r2SCAN with HSE06 band edges run on Sc₄In₂O₉ in P3̄c1, interstitial Sc, under the most favorable growth conditions for the defect (remark: further charges may be stable) finished: E_form at the VBM (q = +3) = -5.66 eV, E_form at the VBM (q = +2) = -1.87 eV
r2SCAN+rVV10 run on CsAsSe₃ in P2₁ finished: absolute value of the nuclear quadrupole coupling constant of arsenic = 153 MHz, highest ν_NQR(As) = 77.8 MHz
LDA run on antiperovskite Co₄N finished: volume per atom = 10 Å^3/atom
r2SCAN+U run on MnNbO₄ in I4̄m2 finished: CIELAB lightness = 47, a* = 3, color parameter b* = -11, C* (CIELAB color) = 11
r2SCAN with independent particles and HSE06's gap, at long wavelengths run on LiMgAlMo3O12 in P-1 finished: zero-frequency birefringence at the independent-particle level = 0.035, zero-frequency IPA refractive index n(0) = 1.89
r2SCAN+rVV10 with HSE06 band edges run on Na₃NdSc₂Te₆ in C2/m, Te vacancy, on the 8j site with fractional coordinates 0.25, 0.18, 0.27 (remark: further charges may be stable; 4f levels left out) finished: (+/2+) charge transition level above the VBM = 1.40 eV, (+/2+) charge transition level below the CBM = 0.12 eV, (0/+) charge transition level above the VBM = 1.49 eV, (0/+) charge transition level below the CBM = 0.03 eV
HSE06 run on Am₄OBr₆ in P6₃mc finished: calculated minimum direct band gap = 1.84 eV
r²SCAN run on SrCuAu4Al2 in R-3m finished: number of 3d electrons per copper atom in filled states = 9.8, centre of gravity of the occupied Cu 3d states with respect to the Fermi energy = -2.74 eV, number of 5d electrons per gold atom in filled states = 9.7, centre of gravity of the occupied Au 5d states with respect to the Fermi energy = -5.20 eV, number of 3p electrons per aluminum atom in filled states = 2.6, centre of gravity of the occupied Al 3p states with respect to the Fermi energy = -3.74 eV
r2SCAN+rVV10 run on Y4CI5 in C2/m finished: N(EF) = 0.44 per eV per atom
r²SCAN run on MnCoAs in F4̄3m finished: modulus of rigidity (G) = 66 GPa, tensile modulus = 167 GPa
r2SCAN+rVV10, with faces that a learned potential relaxed and DFT didn't run on K₂MgSnSe₄ in I4̄2m finished: E_f (5 nm NP, from slabs relaxed by MLIP, not DFT) = -1.088 eV/atom
r²SCAN run on SrPtF₆ in Fm3̄m, (001) plane strained biaxially by +3% finished: volume per atom = 22 Å^3/atom